First-principles data

As measured, B2O3 (amorphous) has a heat capacity of 62.8 J/(mol K) (298 K). Calculations on boron trioxide-II (B2O3) with r2SCAN yield an isochoric heat capacity (50 K) of 1.0 J/(mol K), an isochoric heat capacity (100 K) of 9.0 J/(mol K), an isochoric heat capacity (200 K) of 32.5 J/(mol K), an isochoric heat capacity (298 K) of 55.5 J/(mol K), an isochoric heat capacity (600 K) of 95.5 J/(mol K) and an isochoric heat capacity (1000 K) of 112.5 J/(mol K).

Calculations on amorphous 37.9In2O3–33.1ZnO–29ZrO2 (mol%) with r2SCAN+rVV10 (remark: a learned potential made the glass) yield a vibrational entropy at 300 K of 2.68 k_B per atom and a zero-point energy of 60.6 meV/atom.

Calculations on TiPd8Sb2 in #12 with r2SCAN yield an energy above hull of 43 meV/atom, a cohesive energy of 4.35 eV/atom, a states at Fermi level of 0.34 per eV per atom, an unenhanced Sommerfeld coefficient of 8.8 mJ/(mol K²), a density of 10.58 g/cm³ and a formation energy with spin-orbit coupling of -0.476 eV/atom.

Calculations on VP4 (vanadium tetraphosphide) in #15 ((100)-plane biaxial strain: +1%) with PBEsol+DMFT yield an electronic heat capacity coefficient γ of 9.765 mJ/(mol K²).

Calculations on MgMn4GaC2 in #187 with r2SCAN yield an energy above hull of 28 meV/atom, a cohesive energy of 4.18 eV/atom, a states at Fermi level of 0.30 per eV per atom, an unenhanced Sommerfeld coefficient of 5.68 mJ/(mol K²) and a density of 5.80 g/cm³.

With r2SCAN, we obtain for Y3Pt8Zn in R3m an energy above hull of 64 meV/atom, a cohesive energy of 5.95 eV/atom, a states at Fermi level of 0.48 per eV per atom, an unenhanced Sommerfeld coefficient of 13.7 mJ/(mol K²), a density of 14.33 g/cm³ and a formation energy with spin-orbit coupling of -0.992 eV/atom.

With PET-OMAD-S (machine-learned potential), we obtain for Ba2MgAl2As4 in #12 a lowest optical phonon at the zone centre (negative if imaginary) of 55.57 cm⁻¹, a mean linear thermal expansion coefficient at 300 K of 16.36 10⁻⁶/K, a mean Grüneisen parameter at 300 K of 1.376, a heat capacity at constant pressure at 300 K of 216.00 J/(mol K) and an entropy at 298.15 K of 333.90 J/(mol K).

Calculations on La2PdPtPAsO2 in Pmm2 with PBEsol+DMFT yield an electronic heat capacity coefficient γ of 6.152 mJ/(mol K²).

With r2SCAN, we obtain for the Au7In3 crystal a volume change on forming from the elements of -4.80 %, a heat of formation of -163.8 kJ/mol, an energy above competing phases of -3.4 kJ/mol, a Young's modulus of 64.800 GPa, a bulk modulus of 113.0 GPa and a shear modulus of 23.1 GPa.

With r2SCAN, we obtain for Y6TaO12 in R-3 a bulk modulus at 0 K of 157 GPa, a bulk modulus at 300 K of 154 GPa, a heat capacity at constant pressure at 300 K of 395 J/(mol K), a specific heat at 300 K of 0.436 J/(g K) and an electrons part of heat capacity of 4 J/(mol K).

Calculations on La6Bi3SbSe2 in C2/m with r2SCAN+rVV10 yield an energy above hull of 12 meV/atom, a cohesive energy of 5.09 eV/atom, a states at Fermi level of 0.38 per eV per atom, an unenhanced Sommerfeld coefficient of 10.8 mJ/(mol K²), a density of 7.23 g/cm³ and a formation energy with spin-orbit coupling of -1.649 eV/atom.

With PBEsol+DMFT, we obtain for Ta2CoIr3 in #166 an electronic heat capacity coefficient γ of 22.578 mJ/(mol K²).

With r2SCAN, we obtain for V2RhAl2 in #139 a cohesive energy of 4.99 eV/atom, a states at Fermi level of 0.51 per eV per atom, an unenhanced Sommerfeld coefficient of 6.00 mJ/(mol K²) and a density of 6.27 g/cm³.

With r2SCAN, we obtain for AlZr4N3 in #194 an energy above hull of 22 meV/atom, a cohesive energy of 6.67 eV/atom, a states at Fermi level of 0.24 per eV per atom, an unenhanced Sommerfeld coefficient of 4.64 mJ/(mol K²) and a density of 6.34 g/cm³.

Calculations on La6Co2Pt in #162 with PBEsol+DMFT yield an electronic heat capacity coefficient γ of 17.046 mJ/(mol K²).

Calculations on B2 CoGa in #221 (P = 9 GPa) with PBEsol yield a mean linear thermal expansion coefficient at 300 K of 9.374 10⁻⁶/K, a mean Grüneisen parameter at 300 K of 1.957, a heat capacity at constant pressure at 300 K of 47.10 J/(mol K) and an entropy at 298.15 K of 54.36 J/(mol K).

With r2SCAN, we obtain for Nb4CS5 in #12 an energy above hull of 57 meV/atom, a cohesive energy of 5.96 eV/atom, a states at Fermi level of 0.20 per eV per atom, an unenhanced Sommerfeld coefficient of 4.7 mJ/(mol K²) and a density of 5.19 g/cm³.

With PBEsol+DMFT, we obtain for L12 TiPt3 in Pm-3m an electronic heat capacity coefficient γ of 2.952 mJ/(mol K²).

Experimentally, CoS2 (Pa-3) has a Sommerfeld coefficient of 25.8 mJ/(mol K²) (single crystal). Calculations on CoS2 in Pnnm (double counting: fixed, bands: r2scan, kelvin: 600) with r2SCAN+DMFT at 600 K with a fixed double counting yield a magnetic ions' share of the states at the poorer edge of the gap by DMFT, taken as 0 if there is no gap or a wide band sets it of 0.00 % and an electronic heat capacity coefficient by DMFT of 22.5 mJ/(mol K²).

With r2SCAN, we obtain for Ni2In3 with Zn on 2 of 12 In sites a volume change on forming from the elements of -10.2 %, a heat of formation of -0.211 eV/atom and an energy above competing phases of 0.012 eV/atom.

Calculations on Zr2CoGe2 in C2/m with r2SCAN yield an energy above hull of 3 meV/atom, a cohesive energy of 5.53 eV/atom, a states at Fermi level of 0.36 per eV per atom, an unenhanced Sommerfeld coefficient of 4.25 mJ/(mol K²) and a density of 7.60 g/cm³.

Calculations on Zr3Ru3Ge2Si in P-62m with PBEsol+DMFT yield an electronic heat capacity coefficient γ of 10.665 mJ/(mol K²).

Calculations on TiSSe in P3m1 with PBEsol+DMFT yield an electronic heat capacity coefficient γ of 0.756 mJ/(mol K²).

Calculations on Ni3Se2 in Cmcm with PBEsol+DMFT yield an electronic heat capacity coefficient γ of 13.865 mJ/(mol K²).